Calculated properties

Crystal & Space group & Theory & Result \\
\hline
Be2Ga2Te5 & C2 & r2SCAN & volume of the unit cell (18 atoms) 498.4 Å³ \\
orthorhombic ordered AlAs0.75Sb0.25 & Amm2 & vdW-DF-C09 & volume of the unit cell 396.9 Å³; number of atoms in the cell 16 \\
monoclinic Ta6W & C2/m & SevenNet-l3i5 (machine-learned potential) & volume of the unit cell (14 atoms) 252.5 Å³; volume per atom 18.04 Å³ \\
tetragonal PrSi2 & I4_1/amd & PBE & volume of the unit cell (12 atoms) 253.9 Å³ \\
tetragonal Pd4NiPt4 & I4/mmm & EAM (force field) & volume of the unit cell (18 atoms) 257.4 Å³ \\
trigonal ordered Mg0.5Cd0.5Te & P3m1 & r2SCAN+rVV10 & volume of the unit cell 136.2 Å³; number of atoms in the cell 4; volume per atom 34.04 Å³ \\
NiPtSn2 & P-3m1 & HSEsol & volume of the unit cell (4 atoms) 72.00 Å³; volume per atom 18.00 Å³ \\
Zr2VB4 & Immm & r2SCAN+rVV10 & volume of the unit cell (Z = 2) 153.6 Å³ \\
Li3Ca2PaS6 & C2/m & r2SCAN & volume of the unit cell 501.6 Å³; number of atoms in the cell 24 \\
rhombohedral PbGe2Si3N8 & R-3m & vdW-DF3-opt1 & volume of the unit cell (hexagonal axes) 419.6 Å³; number of formula units Z 3; volume per atom 9.991 Å³ \\
rhombohedral PbSnTe2 & R3m & r2SCAN+rVV10 & volume of the unit cell (hexagonal axes, Z = 3) 409.8 Å³ \\
monoclinic ordered VNiGe0.25Si0.75 & Pm & MACE-MPA-0 (machine-learned potential) & volume of the unit cell (12 atoms) 148.9 Å³; volume per atom 12.41 Å³ \\
hexagonal AlBNAs & P-6m2 & PET-OMat-S+D3(BJ) (machine-learned potential) & volume of the unit cell 67.35 Å³; number of atoms in the cell 4 \\
tetragonal La4Au2O & I4/mmm & MACE-MPA-0 (machine-learned potential) & volume of the unit cell 380.3 Å³; number of atoms in the cell 14 \\
tetragonal NbSb2O3 & P4/mmm & MACE-MPA-0 (machine-learned potential) & volume of the unit cell 92.04 Å³; number of formula units Z 1 \\
Ru & - & HSE06 & volume of the unit cell 26.39 Å³; number of atoms in the cell 2 \\
rhombohedral ordered Si0.5Ge0.25Sn0.25 & R3m & PBE & volume of the unit cell (hexagonal axes, 12 atoms) 297.5 Å³ \\
Sc2N & P-3m1 & r2SCAN & volume of the unit cell (Z = 1) 48.36 Å³ \\
BSb & F-43m & PBE & volume of the unit cell (8 atoms) 148.8 Å³ \\
rhombohedral GePb2C2 & R3m & rev-vdW-DF2 & volume of the unit cell (hexagonal axes) 573.3 Å³; number of formula units Z 6 \\
WSi2C3 & P3m1 & PET-OMat-S (machine-learned potential) & volume of the unit cell 67.81 Å³; number of atoms in the cell 6; volume per atom 11.30 Å³ \\
monoclinic In4PAs3 & C2/m & r2SCAN+SOC & volume of the unit cell 358.2 Å³; number of formula units Z 2 \\
In4GaPSb4 & R3m & HSE06 & volume of the unit cell (hexagonal axes, 30 atoms) 963.6 Å³ \\
trigonal Cs2TiF6 & P-3m1 & PBE & volume of the unit cell 179.8 Å³; number of formula units Z 1 \\